With r²SCAN+U+rVV10, we obtain for Fr3MoCl6 in No. 163 a mean Mo spin magnetic moment including the spin polarization it induces of 3 μ_B.
Calculations on AlVMoO6 in No. 102 with r²SCAN+U yield a mean V spin magnetic moment including the spin polarization it induces of 1 μ_B and a mean Mo spin magnetic moment including the spin polarization it induces of 1 μ_B.
Calculations on HgCrMoF6 in P-31c with r²SCAN+U yield a mean Cr spin magnetic moment including the spin polarization it induces of 3 μ_B and a mean Mo spin magnetic moment including the spin polarization it induces of 3 μ_B.
Calculations on BaMn2O3 in No. 71 with r2SCAN yield a mean Mn spin magnetic moment including the spin polarization it induces of 4.86 μ_B.
Calculations on Co8PdS8 in No. 225 with r2SCAN (remark: The state that began with all its spins parallel has lost its moments, and lies 3.9 meV per spin above this order in r2SCAN, which is far less than parallel spins do in the model. So its spins don't follow the model, and none of these values can be relied on) yield a mean Co spin magnetic moment including the spin polarization it induces of 0.46 μ_B.
Calculations on NiRuRh6 in No. 123 with r2SCAN yield a mean Ni spin magnetic moment including the spin polarization it induces of 1.17 μ_B.
With r²SCAN+U, we obtain for NiTaO4 in P2/c a mean Ni spin magnetic moment including the spin polarization it induces of 1 μ_B.
With r²SCAN+U, we obtain for Ni2MnF6 in No. 162 a mean Ni spin magnetic moment including the spin polarization it induces of 2 μ_B and a mean Mn spin magnetic moment including the spin polarization it induces of 5 μ_B.
Calculations on Ba3FeSn2O9 in No. 164 with r2SCAN yield a mean Fe spin magnetic moment including the spin polarization it induces of 3.98 μ_B.
With r²SCAN+U, we obtain for CuPtO2 in Pmna a mean Cu spin magnetic moment including the spin polarization it induces of 1 μ_B.
Calculations on NiAuSe4 in No. 10 with r2SCAN yield a mean Ni spin magnetic moment including the spin polarization it induces of 1 μ_B.
Calculations on NbVO4 in No. 20 with r²SCAN+U yield a mean V spin magnetic moment including the spin polarization it induces of 2 μ_B.
With r²SCAN+U, we obtain for double perovskite Ba2NiMoO6 in No. 225 a mean Ni spin magnetic moment including the spin polarization it induces of 2 μ_B.
With r²SCAN+U, we obtain for C3H4EuN4O3 in P21/c a mean Eu spin magnetic moment including the spin polarization it induces of 7 μ_B.
With r²SCAN+U, we obtain for CrWMoO6 in P-31c a mean Cr spin magnetic moment including the spin polarization it induces of 3 μ_B and a mean Mo spin magnetic moment including the spin polarization it induces of 3 μ_B.